DFT results

formula, space group, theory, unit cell volume [Å³], number of formula units Z
tetragonal U2Ni2Sn, P4/mbm, MACE-MPA-0 (machine-learned potential), 188.1, 2